Formula; Space group; Functional; Incompressibility [GPa]
B24LaY3; #123; r²SCAN; 179
Y2Pt3AgSn4; P-4m2; r²SCAN; 112